DFT results

| crystal | space group | case | theory | result |
|---|---|---|---|---|
| Fe6Ga6Yb | Immm | - | r2SCAN | log-log slope of magnetic moment versus volume 1.20; bulk modulus −V(∂P/∂V) 120 GPa |
| Ti3Mo3B4 | Amm2 | double counting: fixed, bands: r2scan, kelvin: 600 | r2SCAN+DMFT at 600 K with a fixed double counting | proportion of states on the magnetic ions at the poorer edge of the DMFT band gap, defined as 0 if the gap is absent or set by a broad band 0.00 % |